Simulation summary

At the r2SCAN+rVV10 level, InK₃Cl₄ [Cmmm, orthorhombic] shows an energy offset between the first and second valence bands of 1.81 eV.

At the r2SCAN level, RbPmSe₂O₈ [P3̄, trigonal] shows an energy offset between the first and second valence bands of 0.00 eV.

At the r2SCAN+rVV10 level, CsAuSe2S [C2/c] shows an energy offset between the first and second valence bands of 0.09 eV.

At the r2SCAN level, AgH2F3 [C2/c] shows an energy offset between the first and second valence bands of 0.00 eV.

According to r2SCAN, LiPbScO4 [Imma] has an energy offset between the first and second valence bands of 0.03 eV.

According to r2SCAN+rVV10, C₉H₁₂O₅ [P2₁, monoclinic] has an energy offset between the first and second valence bands of 0.00 eV.

According to r2SCAN+rVV10, Ba2SnS4 [Ama2] has an energy offset between the first and second valence bands of 0.00 eV.

According to r2SCAN, NaAgC2 [P4/mmm] has an energy offset between the first and second valence bands of 2.47 eV.

According to r2SCAN, SnSc₃Na₃O₈ [R3̄m, rhombohedral] has an energy offset between the first and second valence bands of 0.00 eV.

According to r2SCAN, PbLiRbO₃ [P2₁/m, monoclinic] has an energy offset between the first and second valence bands of 0.07 eV.

According to r2SCAN, SrCa₂Te₃O₉ [P2₁, monoclinic] has an energy offset between the first and second valence bands of 0.13 eV.

According to r2SCAN, KH₃Cl₄ [R3̄c, rhombohedral] has an energy offset between the first and second valence bands of 0.00 eV.

At the r2SCAN+rVV10 level, ScBa₃As₃ [P2₁/c, monoclinic] shows an energy offset between the first and second valence bands of 0.00 eV.

According to r2SCAN+rVV10, AgRbPS₃ [C2/m, monoclinic] has an energy offset between the first and second valence bands of 0.08 eV.

At the r2SCAN level, LuFr₃F₆ [I4/m, tetragonal] shows an energy offset between the first and second valence bands of 0.00 eV.

According to r2SCAN, V₂Mg₂SrO₈ [I4₁cd, tetragonal] has an energy offset between the first and second valence bands of 0.00 eV.

According to r2SCAN, MgTeF₆ [R3̄, rhombohedral] has an energy offset between the first and second valence bands of 2.52 eV.

According to r2SCAN, Dy₂GeO₅ [C2/c, monoclinic] has an energy offset between the first and second valence bands of 0.08 eV.

At the r2SCAN+rVV10 level, Hg₃Tl₂Te₄ [C2/c, monoclinic] shows an energy offset between the first and second valence bands of 0.27 eV.

At the r2SCAN level, Fr3BeH5 [I4/mcm] shows an energy offset between the first and second valence bands of 1.34 eV.

According to r2SCAN, Ag₅LaCl₈ [I4̄, tetragonal] has an energy offset between the first and second valence bands of 0.12 eV.

At the r2SCAN+rVV10 level, BiTl₃Cl₆ [P4₂/m, tetragonal] shows an energy offset between the first and second valence bands of 0.27 eV.

At the r2SCAN level, BaPbC₂O₆ [C2/c, monoclinic] shows an energy offset between the first and second valence bands of 0.11 eV.

According to r2SCAN, GaSnF5 [C2/c] has an energy offset between the first and second valence bands of 0.22 eV.